DFT results

At the PBEsol+DMFT level, hcp Ru (P63/mmc) (+0.8% biaxial strain in the (0001) plane) shows a Sommerfeld parameter γ of 2.262 mJ/(mol K²). When unstrained Ru (A3, P63/mmc) is measured, the Sommerfeld coefficient is 2.8 mJ/(mol K²).
At the r²SCAN level, copper gallium diselenide (CuGaSe2) (P3m1) shows a lattice vibrational entropy at 50 K of 22.0 J/(mol K), a lattice vibrational entropy at 100 K of 58.0 J/(mol K), a lattice vibrational entropy at 200 K of 114.0 J/(mol K), a lattice vibrational entropy at 298 K of 150.8 J/(mol K), a lattice vibrational entropy at 600 K of 218.8 J/(mol K) and a lattice vibrational entropy at 1000 K of 269.2 J/(mol K).
According to PBEsol+DMFT, OTiY₃ (Pm3̄m) has a Sommerfeld parameter γ of 21.190 mJ/(mol K²).
At the r²SCAN level, As₂BaPd₄ (Cmmm) shows an energy above hull (E_hull) of 37 meV per atom, a cohesive energy of the solid of 4.13 eV per atom, a Fermi-level density of states of 0.52 per eV per atom, a bare linear specific-heat coefficient γ_b of 8.54 mJ/(mol K²) and a ρ_calc of 8.33 g cm⁻³.
According to r²SCAN+U, BaNbO₈V₂ (C2/m) has an energy above hull (E_hull) of 65 meV per atom, a Fermi-level density of states of 0.15 per eV per atom, a bare linear specific-heat coefficient γ_b of 4.3 mJ/(mol K²) and a ρ_calc of 3.94 g cm⁻³.
At the r²SCAN level, Sc5SbS4 (Immm) shows an energy above hull (E_hull) of 81 meV per atom, a cohesive energy of the solid of 5.30 eV per atom, a Fermi-level density of states of 0.50 per eV per atom, a bare linear specific-heat coefficient γ_b of 11.7 mJ/(mol K²), a ρ_calc of 4.10 g cm⁻³ and an E_form (SOC) of -1.846 eV per atom.
According to PBEsol+DMFT, C₃Lu₂Mo₂ (C2/m) has a Sommerfeld parameter γ of 5.313 mJ/(mol K²).
According to r²SCAN, Zr2TiAgC (P4/mmm) has an energy above hull (E_hull) of 97 meV per atom, a cohesive energy of the solid of 5.72 eV per atom, a Fermi-level density of states of 0.53 per eV per atom, a bare linear specific-heat coefficient γ_b of 6.20 mJ/(mol K²) and a ρ_calc of 6.72 g cm⁻³.
According to r²SCAN+rVV10, glassy germanium-tellurium (19 at.% Ge and 81 at.% Te) (remark: a learned potential made the glass) has a vibrational entropy at 300 K of 5.95 k_B per atom and a ZPE of 18.5 meV per atom.
At the r²SCAN level, CoLa₆Pd₂Pt (P2₁/c) shows an energy above hull (E_hull) of 69 meV per atom, a cohesive energy of the solid of 4.79 eV per atom, a Fermi-level density of states of 0.89 per eV per atom, a bare linear specific-heat coefficient γ_b of 20.9 mJ/(mol K²), a ρ_calc of 7.35 g cm⁻³ and an E_form (SOC) of -0.560 eV per atom.
According to a learned potential, harmonic, on a structure that the potential relaxed and DFT didn't, KNbS5 (P21/c) has a first phononic band gap edge ratio from a machine-learned interatomic potential (upper/lower, 1 when there is no gap) of 1.1, a ZPE (MLIP) of 42.6 meV per atom and a MLIP vibrational entropy S_vib at 298 K of 201.6 J/(mol K).
According to r²SCAN, Mg3BN3 (P4/mmm) (at 5 GPa) has a S(298.15 K) of 97.58 J/(mol K).
According to r²SCAN, Sc2Pt12Ge7 (P-6) has an energy above hull (E_hull) of 106 meV per atom, a cohesive energy of the solid of 5.53 eV per atom, a Fermi-level density of states of 0.26 per eV per atom, a bare linear specific-heat coefficient γ_b of 12.6 mJ/(mol K²), a ρ_calc of 14.16 g cm⁻³ and an E_form (SOC) of -0.569 eV per atom.
According to r²SCAN, Hf₃Ti (P6₃/mmc) has an energy above hull (E_hull) of 32 meV per atom, a cohesive energy of the solid of 5.92 eV per atom, a Fermi-level density of states of 0.70 per eV per atom, a bare linear specific-heat coefficient γ_b of 6.64 mJ/(mol K²), a ρ_calc of 11.47 g cm⁻³ and an E_form (SOC) of 0.024 eV per atom.
According to PET-OMAD-S (machine-learned potential), barium trisulfide (BaS3) (Cmcm) has a lowest zone-centre optic mode frequency (negative when imaginary) of 56.57 1/cm, an isotropically averaged linear thermal expansion coefficient (TEC) at 300 K of 28.08 ×10⁻⁶ K⁻¹, a Grüneisen parameter at 300 K of 1.501, a heat capacity C_p at 300 K of 94.76 J/(mol K) and a S(298.15 K) of 144.64 J/(mol K).
According to r²SCAN+rVV10, AlGePSr₂ (P2₁/m) has a Cv (T = 50 K) of 42.5 J/(mol K), a Cv (T = 100 K) of 80.0 J/(mol K), a Cv (T = 200 K) of 107.5 J/(mol K), a Cv (T = 298 K) of 116.0 J/(mol K), a Cv (T = 600 K) of 122.5 J/(mol K) and a Cv (T = 1000 K) of 124.0 J/(mol K).